First-principles data

[r2SCAN+rVV10] antimony oxychloride (space group P4/nmm, tetragonal): net moment = 0.0 μB per atom
[r2SCAN+U+rVV10] RbNaMnBr4 (space group P21/m): hole mass (along b) = 0.51 m_e
[hybrid DFT (HSE06)] hexagonal La2O3 (space group P-3m1), F on O's site: net spin moment (charge +1) = 0 μB, net spin moment (charge -1) = 0 μB
[MACE-MPA-0+D3(BJ) (machine-learned potential)] arsenic telluride (space group P-1, triclinic), Te-site Br (6-fold site), site fraction 1/21: substitution energy = -0.6 eV
[DFT (r2SCAN)] Mg4GaSn2 (space group P1, triclinic): states at the Fermi level = 0.30 per eV per atom
[DFT (r2SCAN)] MnAuZn4 (space group P6/mmm, hexagonal): states at the Fermi level = 0.25 per eV per atom
[DFT (r2SCAN)] GdCoSnH2 (space group P6_3/mmc, hexagonal): energy of formation = -0.4 eV per atom
[r2SCAN+U] Bi2ZnNiO6 (space group P2_1/c, monoclinic): resistivity times mean free path along worst axis = 878 ×10⁻¹⁶ Ω m²